DFT results

Within r2SCAN meta-GGA, tetragonal FeGaSb2 (I-42d) is found to have an atomic volume of 28.0 A^3/atom.
Within r2SCAN+rVV10, monoclinic VO2(NO3) (P21/m) is found to have an atomic volume of 13.5 A^3/atom.